Computed values

| formula | symmetry | case | measured | method | remark | result |
|---|---|---|---|---|---|---|
| monoclinic Sr₂CaSnSe₄ | P2/m | holes | - | r2SCAN + SOC | - | maximum power factor divided by relaxation time at room temperature with a Seebeck coefficient magnitude of at least 100 μV/K 7.2 ×10¹⁰ W/(m K² s) |
| monoclinic Y₄FeRuCo₂ | Pm | (010) biaxial strain, ε = +0.75% | - | DFT (PBEsol) | - | cell parameter a 5.471 Å; unit-cell parameter b 3.860 Å; cell parameter along the c axis 8.036 Å; theoretical density 6.438 g cm⁻³; average nearest-neighbor distance 2.554 Å; shortest Fe–neighbor distance in the first coordination shell 2.195 Å |
| Li6MgF8 | Fm-3m | - | - | DFT (r2SCAN) | - | theoretical density 2.70 g cm⁻³; energy above the convex hull of competing phases 42 meV atom⁻¹; cohesive energy (E_coh) 4.48 eV/atom |
| Mg4Sc3Si8O24 | P2 | - | - | DFT (r2SCAN) | - | 3d-projected electron count per Sc site in the occupied bands 1.3; E_F-referenced center of mass of the occupied Sc 3d partial DOS -6.69 eV; 3p-projected electron count per Si site in the occupied bands 0.8; E_F-referenced center of mass of the occupied Si 3p partial DOS -9.65 eV; 2p-projected electron count per O site in the occupied bands 4.9; E_F-referenced center of mass of the occupied O 2p partial DOS -7.97 eV |
| triclinic C₃₄H₃₈N₄O₂ | P1̄ | - | - | r2SCAN+rVV10 shifted to the HSE06 gap | - | E_onset (direct absorption, α = 10/μm) 1.79 eV |
| CaInAlCl2F4 | C2 | - | - | DFT (PBEsol) | - | ε(0) 12.0 |
| monoclinic BeGeAsP | Cc | holes | - | HSE06 + SOC | - | thermopower at 600 K for a doping level of 1e+18 cm⁻³ 541 μV K⁻¹; thermopower at 600 K for a doping level of 1e+19 cm⁻³ 348 μV K⁻¹; thermopower at 600 K for a doping level of 1e+20 cm⁻³ 183 μV K⁻¹; thermopower at 600 K for a doping level of 1e+21 cm⁻³ 71 μV K⁻¹ |
| tetragonal GaV₂O₄ | I4₁/amd | - | - | r2SCAN+U | - | bulk modulus 206 GPa |
| cubic antiperovskite Sr₃BiN | - | N-site O (ON), in the growth environment that most promotes this defect | - | r2SCAN+rVV10 with HSE06 band edges | further charges may be stable; Its formation energy is below zero at every Fermi level, so either the crystal takes up this defect in bulk, or a competing phase that would limit it isn't listed | midgap formation energy -0.67 eV |
| YNbAl4 | F-43m | - | - | DFT (r2SCAN) | - | plasma frequency ω_p 0.58 eV; root mean square (RMS) electron velocity on the Fermi surface 2.29 ×10⁵ m/s; ρ_0 × λ 382 ×10⁻¹⁶ Ω m² |
| Sb2Te3 | C2/m | - | Sb2Te3 (R-3m): cohesive energy 2.53 eV per atom (heats of formation), formation enthalpy -56.49 kJ/mol (273 K, metal solution calorimetry); Sb2Te3 (trigonal, R-3m): density 6.47 g/cm³ | r2SCAN+rVV10 | - | hull distance 0.0 meV atom⁻¹; cohesive energy (E_coh) 2.75 eV/atom; theoretical density 6.25 g cm⁻³; ΔE_f with SOC -0.120 eV/atom |
| monoclinic Na₄MgSi₂Se₆ | C2 | - | - | DFT (r2SCAN) | signs depend on the cell's orientation | r12 0.11 pm/V; r63 -0.11 pm/V |
| tetragonal rubidium silver bismuth chloride (Rb₂AgBiCl₆) | I4/m | - | - | PET-OMAD-S (machine-learned potential) | without LO-TO splitting | highest optical phonon frequency at Γ 266 cm-1 |
| orthorhombic SrCuScSe₂S | Cmcm | - | - | HSE06 + SOC | - | intrinsic electrical conductivity divided by the relaxation time at 900 K 0.00026 ×10¹⁸ per Ω m s |
| HfW2 | P63/mmc | - | - | DFT (PBEsol) | - | density of states within about 0.4 eV of the Fermi energy 0.529 states/eV per atom; G_H 93.93 GPa; aggregate Young's modulus Y (VRH) 248.5 GPa; elastic modulus C11 378.0 GPa; elastic modulus C12 165.2 GPa; elastic modulus C13 161.8 GPa |
| cubic LaPb₃ (111)/hexagonal InN (0001)A junction | - | - | - | r2SCAN+rVV10 | - | shortest interfacial contact distance 2.34 Å; interface dipole barrier 0.38 eV |